Simulation summary

wurtzite CdS (P63mc) by GGA-PBE → cell length a 4.188 Å, cell parameter along the c axis 6.818 Å; vs measured: a = 5.83 Å